Compound	Symmetry	Theory	Remark	Result
AuZn5	P-62m	DFT-PBEsol	-	cell volume V 85.95 Å³; number of formula units Z 1; volume per atom 14.33 Å³
SrLaPd2Sb2	P-3m1	r2SCAN+rVV10	-	unit cell volume 156.5 Å³; number of atoms in the cell 6
Sn2Te5	C2/m	DFT-r2SCAN	-	volume of the conventional unit cell 450.2 Å³; number of atoms in the cell 14
In3Al3P3Sb2As	P1	PET-MAD-S 1.6 (machine-learned potential)	-	conventional cell volume (Z = 2) 623.0 Å³
TaMoSe4	Pm	r2SCAN+rVV10	-	volume of the unit cell 127.5 Å³; number of formula units Z 1; volume per atom 21.25 Å³
Y3NF6	Fd-3m	DFT-r2SCAN	-	unit cell volume 1084 Å³; number of atoms in the cell 80
CuVO4	C2/c	r2SCAN+U	-	volume of the conventional unit cell 357.4 Å³; number of formula units Z 4
CoPtMnNi	P4mm	PET-OMat-S (machine-learned potential)	doubtful: it relaxed to a cell whose proportions differ from the given one's by over 8%	volume of the unit cell 50.30 Å³; number of atoms in the cell 4; volume per atom 12.57 Å³
Li2MgC2O6	R-3m	DFT-r2SCAN	-	cell volume (hexagonal axes, 33 atoms) 328.8 Å³
BaAuZn2Si	I4mm	DFT-HSE06	-	cell volume 217.6 Å³; number of formula units Z 2
PbSi7C8	P3m1	DFT (LDA)	-	conventional cell volume 176.1 Å³; number of atoms in the cell 16
Sc8Ni2Ag	C2/m	DFT-r2SCAN	-	cell volume (Z = 2) 462.9 Å³
Cu2ZnGeTe2S2	Fmm2	r2SCAN+rVV10	-	unit cell volume 713.9 Å³; number of formula units Z 4; volume per atom 22.31 Å³
Co3Ni	I4/mmm	DFT-PBEsol	-	unit cell volume (Z = 4) 166.0 Å³
Mg3CdSe4	P-4m2	DFT-HSE06	-	conventional cell volume 216.1 Å³; number of formula units Z 1; volume per atom 27.01 Å³
CoFe	R-3m	DFT-PBEsol	-	volume of the conventional unit cell (hexagonal axes) 64.64 Å³; number of formula units Z 3
WMoPt4	P4/mmm	DFT-HSE06	-	volume of the unit cell (6 atoms) 90.57 Å³
LaAlBr6	Fm-3m	AM05	-	unit cell volume 1260 Å³; number of formula units Z 4; volume per atom 39.38 Å³
Hg2SnGeP4	I-4	MACE-MPA-0+D3(BJ) (machine-learned potential)	-	cell volume V 377.2 Å³; number of formula units Z 2
LaAu5	P4/mmm	DFT-r2SCAN	-	conventional cell volume 123.5 Å³; number of atoms in the cell 6; volume per atom 20.59 Å³
In2BSb3	P3m1	DFT (LDA)	-	unit cell volume (Z = 2) 332.1 Å³; volume per atom 27.67 Å³
Ca2Cu2ZnO2S2	I4/mmm	DFT-r2SCAN	-	volume of the conventional unit cell 262.3 Å³; number of formula units Z 2
NdNi4Cu	Cmmm	DFT-PBEsol	-	volume of the conventional unit cell (Z = 2) 161.8 Å³; volume per atom 13.48 Å³
W3Mo5N8	Pm	PET-OMat-S (machine-learned potential)	-	volume of the conventional unit cell (16 atoms) 162.4 Å³; volume per atom 10.15 Å³
L12 HfPt3	-	LAK	-	volume of the conventional unit cell (4 atoms) 66.25 Å³
LaPtAuZn2	P4/nmm	DFT-PBEsol	-	cell volume V (10 atoms) 193.5 Å³; volume per atom 19.35 Å³
rock salt EuTe	-	optB86b-vdW	-	cell volume V 269.0 Å³; number of formula units Z 4
GaAl2BAs4	P3m1	DFT-r2SCAN	-	cell volume 164.8 Å³; number of formula units Z 1
Ga5N2As3	I-4m2	DFT-HSE06	-	unit cell volume 349.9 Å³; number of formula units Z 2
La4AsS7	P-4m2	HISS	-	volume of the conventional unit cell (Z = 1) 272.1 Å³
SrCu6As2	P4/mmm	DFT-r2SCAN	-	conventional cell volume 144.4 Å³; number of atoms in the cell 9
In2GeSiO7	Cm	DFT-r2SCAN	-	unit-cell volume 274.0 Å³; number of formula units Z 2